DFT results

Calculations on a hexagonal ScB2 (0001)/rhombohedral MoS2 (0001) stack with r2SCAN+rVV10 with HSE06 band edges (remark: this method failed a lab check: a barrier's change between two metals on one substrate) yield an n-type SBH of 0.53 eV and a p-type SBH of 0.88 eV.
With rev-vdW-DF2, we obtain for intermetallic TaRh2Al in P4/mmm, no. 123 a volume per atom of 14.5 Å³/atom.
With DFT (r2SCAN), we obtain for ruarsite (RuAsS) in P21/c a dimensionless Fröhlich coupling strength for electrons of 0.373, a binding energy of the electron polaron of 15 meV, a m*_pol (electron) of 1.4 m₀ and an effective LO phonon energy ħω_LO of 39 meV.
Calculations on Am2GeMoO8 in I-4, no. 82 with DFT (r2SCAN) yield a shortest Ge–O bond length of 1.78 angstrom, a shortest Mo–O bond length of 1.79 angstrom and a shortest Am–O bond length of 2.42 angstrom.
Calculations on α-GeTe in R3m (+3% uniaxial strain along [11-20]) with TPSSh yield a calculated minimum direct band gap of 1.122 eV.
With SevenNet-0 (machine-learned potential), we obtain for Cr2Ru5Rh5 in P4mm (P4mm order with 62% unlike pairs) a volume per atom of 14.0 Å³/atom.
Calculations on Ruddlesden-Popper Ba2O4Sn in I4/mmm, no. 139 (+4.5% shear strain between [001] and [100]) with PBEsol0 yield a lowest zone-center optical phonon frequency (negative if imaginary) of 91.68 1/cm.
With r2SCAN+rVV10, we obtain for NdSbTe in P4/nmm a reflectivity for light of wavelength 450 nm of 40 %, a reflectivity for light of wavelength 550 nm of 28 %, a reflectivity for light of wavelength 633 nm of 35 % and a reflectivity for light of wavelength 650 nm of 37 %.